Calculated properties

According to DFT-HSE06, Ag3 Ba2 Ga1 (space group No. 25) has a DOS within ~0.2 eV of E$_{F}$ of 0.501 states/eV per atom.
According to SCAN, MnP-type WP (+1.5% (001) biaxial strain) has a DOS within ~0.2 eV of E$_{F}$ of 0.375 states/eV per atom.
At the DFT-HSE06 level, Li1 Pt1 Sn1 (space group No. 216) shows a DOS within ~0.2 eV of E$_{F}$ of 0.387 states/eV per atom, an average v$_{F}$ of 10.28 10⁵ m/s, a Hill shear modulus of 13.07 GPa, a Young's modulus E in the Hill approximation of 37.36 GPa, an elastic constant C$_{11}$ of 105.6 GPa and an elastic constant C$_{12}$ of 78.13 GPa.
At the DFT-HSE06 level, a (110) film of Ag3Al7 (about 12 Å thick ({551} on the underlying cubic axes)) shows a DOS within ~0.2 eV of E$_{F}$ of 0.318 states/eV per atom.
At the r2SCAN+D3(BJ) level, S6 Ta1 W2 (space group No. 8) (uniaxially strained by -0.8% along [010]) shows a DOS within ~0.2 eV of E$_{F}$ of 0.294 states/eV per atom, a strain energy of 0.918 meV atom⁻¹ and an axial stress under uniaxial loading (tensile positive) of -1.854 GPa.
According to DFT-r2SCAN, Sb1 Sr1 Ti1 (space group No. 139) (-0.5% (110) biaxial strain) has a DOS within ~0.2 eV of E$_{F}$ of 0.973 states/eV per atom, a strain energy of 0.499 meV atom⁻¹ and a half-trace of the in-plane stress tensor (compression negative) of -0.562 GPa.
At the TM level, Be5Fe (space group F-43m) (+3% uniaxial strain along [001]) shows a DOS within ~0.2 eV of E$_{F}$ of 0.490 states/eV per atom, a degree of spin polarisation around E$_{F}$ of -69.02 %, a maximum local spin moment of 1.541 Bohr magnetons, a strain energy of 5.317 meV atom⁻¹ and an axial stress under uniaxial loading (tensile positive) of 7.431 GPa.
According to WC, the (10-10) face of Ge1 Pt2 Sr1 (space group No. 194) (film 3.8 angstroms in thickness) (remark: doubtful) has a DOS within ~0.2 eV of E$_{F}$ of 1.026 states/eV per atom.
At the DFT-HSE06 level, Al2RuGa3 (space group R-3m) shows a DOS within ~0.2 eV of E$_{F}$ of 0.384 states/eV per atom.
At the DFT-PBEsol level, the (101) face of Si2 Ta2 Zr1 (space group No. 127) (film 9.3 angstroms in thickness) shows a DOS within ~0.2 eV of E$_{F}$ of 0.631 states/eV per atom.
At the DFT (LDA) level, the (010) face of Mo3 Ti1 (space group No. 71) (film 4.4 angstroms in thickness) shows a DOS within ~0.2 eV of E$_{F}$ of 1.458 states/eV per atom.
At the r2SCAN+SOC level, Pd3 Ti2 V4 (space group No. 42) shows a DOS within ~0.2 eV of E$_{F}$ of 1.269 states/eV per atom.
According to DFT-PBEsol, S1 Y4 (space group No. 166) has a DOS within ~0.2 eV of E$_{F}$ of 1.122 states/eV per atom.
According to DFT (LDA), C2 In1 Nb4 Se1 (space group No. 187) has a DOS within ~0.2 eV of E$_{F}$ of 0.428 states/eV per atom.
At the WC level, ordered Ru$_{2}$Ge$_{0.5}$Si$_{0.5}$ (space group No. 123) (constrained to the Pt$_{4}$GeSi lattice) shows a DOS within ~0.2 eV of E$_{F}$ of 1.472 states/eV per atom.
At the DFT-PBEsol level, Al1 W5 (space group No. 65) shows a DOS within ~0.2 eV of E$_{F}$ of 0.812 states/eV per atom, a ħω_p (directional average) of 3.975 eV and a ρ$_{0λ}$ averaged over transport directions of 11.77 10⁻¹⁶ Ω m².